Simulation summary

When TaCoGa<sub>5</sub> in P4/mmm is calculated with DFT (r2SCAN), the interband ε2 (3 eV) is 14 and the interband ε2 (5 eV) is 14.
We ran DFT (r2SCAN) on La<sub>2</sub>Pt<sub>5</sub>Zn<sub>5</sub> in Pmmm and found that its interband ε2 (3 eV) is 9.0 and its interband ε2 (5 eV) is 7.1.
We ran r2SCAN+rVV10 on SnSb<sub>2</sub>Te<sub>3</sub> in P-3m1 and found that its interband ε2 (3 eV) is 19 and its interband ε2 (5 eV) is 4.2.
We ran DFT (r2SCAN) on Y<sub>3</sub>Pt<sub>3</sub>Ga<sub>8</sub> in C2/m and found that its interband ε2 (3 eV) is 16 and its interband ε2 (5 eV) is 8.5.
When Hf2Co3Ru in R-3m is calculated with DFT (r2SCAN), the interband ε2 (0.5 eV) is 63, the interband ε2 (0.75 eV) is 54, the interband ε2 (1 eV) is 53, the interband ε2 (1.25 eV) is 43, the interband ε2 (1.5 eV) is 33 and the interband ε2 (2 eV) is 31.
We ran DFT (r2SCAN) on Ti<sub>3</sub>Nb<sub>3</sub>Ge<sub>4</sub> in Amm2 and found that its interband ε2 (0.5 eV) is 65, its interband ε2 (0.75 eV) is 51, its interband ε2 (1 eV) is 38, its interband ε2 (1.25 eV) is 30, its interband ε2 (1.5 eV) is 25 and its interband ε2 (2 eV) is 19.
When ZrAl<sub>2</sub>Si in I-4m2 is calculated with DFT (r2SCAN), the interband ε2 (0.5 eV) is 11, the interband ε2 (0.75 eV) is 15, the interband ε2 (1 eV) is 31, the interband ε2 (1.25 eV) is 34, the interband ε2 (1.5 eV) is 26 and the interband ε2 (2 eV) is 28.
We ran DFT (r2SCAN) on Ca<sub>2</sub>ZnSi<sub>3</sub> in Imm2 and found that its interband ε2 (0.5 eV) is 14, its interband ε2 (0.75 eV) is 9.4, its interband ε2 (1 eV) is 15, its interband ε2 (1.25 eV) is 15, its interband ε2 (1.5 eV) is 14 and its interband ε2 (2 eV) is 11.
When Sr<sub>2</sub>RhGe in R3m is calculated with r2SCAN+rVV10, the interband ε2 (3 eV) is 4.3 and the interband ε2 (5 eV) is 2.9.
When La3Cu2Zn in P4/mmm is calculated with DFT (r2SCAN), the interband ε2 (3 eV) is 8.1 and the interband ε2 (5 eV) is 6.8.
We ran DFT (r2SCAN) on Pd<sub>12</sub>Ga<sub>3</sub>Al in P4/mmm and found that its interband ε2 (0.5 eV) is 42, its interband ε2 (0.75 eV) is 28, its interband ε2 (1 eV) is 23, its interband ε2 (1.25 eV) is 26, its interband ε2 (1.5 eV) is 24 and its interband ε2 (2 eV) is 32.
We ran DFT (r2SCAN) on Y2Rh3ZnSi4 in P-4m2 and found that its interband ε2 (3 eV) is 9.5 and its interband ε2 (5 eV) is 7.5.
We ran DFT (r2SCAN) on Nb4SnGeC2 in P-6m2 and found that its interband ε2 (0.5 eV) is 49, its interband ε2 (0.75 eV) is 52, its interband ε2 (1 eV) is 45, its interband ε2 (1.25 eV) is 36, its interband ε2 (1.5 eV) is 22 and its interband ε2 (2 eV) is 18.
We ran DFT (r2SCAN) on NbMnRuSn in F-43m and found that its interband ε2 (3 eV) is 25 and its interband ε2 (5 eV) is 12.
When TiTa2Mo6 in P-31m is calculated with DFT (r2SCAN), the interband ε2 (0.5 eV) is 74, the interband ε2 (0.75 eV) is 50, the interband ε2 (1 eV) is 40, the interband ε2 (1.25 eV) is 39, the interband ε2 (1.5 eV) is 33 and the interband ε2 (2 eV) is 25.
When Sc<sub>6</sub>IrAs<sub>2</sub> in P-62m is calculated with DFT (r2SCAN), the interband ε2 (0.5 eV) is 48, the interband ε2 (0.75 eV) is 33, the interband ε2 (1 eV) is 23, the interband ε2 (1.25 eV) is 26, the interband ε2 (1.5 eV) is 26 and the interband ε2 (2 eV) is 12.
When Pd2Pt2Sn in C2/m is calculated with DFT (r2SCAN), the interband ε2 (0.5 eV) is 59, the interband ε2 (0.75 eV) is 39, the interband ε2 (1 eV) is 32, the interband ε2 (1.25 eV) is 27, the interband ε2 (1.5 eV) is 25 and the interband ε2 (2 eV) is 20.
When ScPSe<sub>3</sub> in R-3 is calculated with r2SCAN+rVV10, the interband ε2 (0.5 eV) is 15, the interband ε2 (0.75 eV) is 23, the interband ε2 (1 eV) is 13, the interband ε2 (1.25 eV) is 12, the interband ε2 (1.5 eV) is 2.0 and the interband ε2 (2 eV) is 1.1.
We ran DFT (r2SCAN) on Y<sub>7</sub>Rh<sub>2</sub>Te<sub>2</sub> in Imm2 and found that its interband ε2 (0.5 eV) is 50, its interband ε2 (0.75 eV) is 36, its interband ε2 (1 eV) is 32, its interband ε2 (1.25 eV) is 25, its interband ε2 (1.5 eV) is 17 and its interband ε2 (2 eV) is 11.
We ran DFT (r2SCAN) on La<sub>2</sub>PdGa<sub>8</sub> in P4/mmm and found that its interband ε2 (3 eV) is 9.5 and its interband ε2 (5 eV) is 7.8.
We ran DFT (r2SCAN) on LaCu2Al9 in I41/amd and found that its interband ε2 (0.5 eV) is 197, its interband ε2 (0.75 eV) is 130, its interband ε2 (1 eV) is 94, its interband ε2 (1.25 eV) is 62, its interband ε2 (1.5 eV) is 44 and its interband ε2 (2 eV) is 25.
We ran DFT (r2SCAN) on V2Rh9Al in P4/mmm and found that its interband ε2 (0.5 eV) is 70, its interband ε2 (0.75 eV) is 68, its interband ε2 (1 eV) is 71, its interband ε2 (1.25 eV) is 71, its interband ε2 (1.5 eV) is 67 and its interband ε2 (2 eV) is 59.
When ScIr2Si in Cmcm is calculated with DFT (r2SCAN), the interband ε2 (3 eV) is 14 and the interband ε2 (5 eV) is 7.7.
We ran DFT (r2SCAN) on Ca<sub>3</sub>In<sub>2</sub> in C2/c and found that its interband ε2 (3 eV) is 4.8 and its interband ε2 (5 eV) is 5.4.